Calculations on Rb2SnBr3I3 (Fmm2) with PET-OMAD-S (machine-learned potential) yield a unit cell volume (Z = 4) of 1365 Å³.

Calculations on VTaNbC3 (C2, no. 5) with HSE12s yield a cell volume V (Z = 2) of 123.3 Å³.

Calculations on V3W2 (R-3m, no. 166) with vdW-DF3-opt2 yield a unit-cell volume (hexagonal axes, Z = 3) of 212.2 Å³.

With PET-MAD-S 1.6 (machine-learned potential), we obtain for NbO (Pm-3m) a cell volume of 75.62 Å³, a number of formula units Z of 3 and a volume per atom of 12.60 Å³.

Calculations on TiTa2Al9 (Fmmm, no. 69) with DFT (PBE) yield a cell volume of 763.0 Å³ and a number of formula units Z of 4.

With optB88-vdW, we obtain for SrCuAg (P-6m2, no. 187) a unit cell volume (3 atoms) of 74.50 Å³.

Calculations on Pd5IrGeSi2 (Amm2) with DFT (PBE) yield a cell volume (Z = 2) of 268.2 Å³ and a volume per atom of 14.90 Å³.

Calculations on RbOH·3H2O (Amm2, no. 38) with r²SCAN+rVV10 yield a unit cell volume (Z = 2) of 231.6 Å³.

Calculations on Pb6CdSTe6 (R3m, no. 160) with MACE-MPA-0 (machine-learned potential) yield a unit cell volume (hexagonal axes, 42 atoms) of 1394 Å³.

Calculations on Zn2Al3MnS8 (R-3m, no. 166) with PET-OMat-S (machine-learned potential) yield a cell volume (hexagonal axes) of 763.5 Å³ and a number of atoms in the cell of 42.

With PBE+U, we obtain for Mn2CoSn3O9 (C2/c, no. 15) a cell volume V (60 atoms) of 799.8 Å³.

With r2SCAN meta-GGA, we obtain for Li4TcRhSi2 (R3m, no. 160) a unit cell volume (hexagonal axes) of 318.2 Å³ and a number of atoms in the cell of 24.

Calculations on MoAl5 (P6322, no. 182) with r2SCAN meta-GGA yield a volume of the unit cell (Z = 2) of 181.6 Å³ and a volume per atom of 15.13 Å³.

With SevenNet-0 (machine-learned potential), we obtain for MnSe (Fm-3m, no. 225) a volume of the conventional unit cell (Z = 4) of 160.2 Å³.

With r2SCAN meta-GGA, we obtain for Ag3GaAl5 (P3m1, no. 156) a unit cell volume (Z = 1) of 148.1 Å³.

Calculations on Ni2HfGa (Fm-3m, no. 225) with r²SCAN-L yield a unit cell volume (16 atoms) of 221.9 Å³.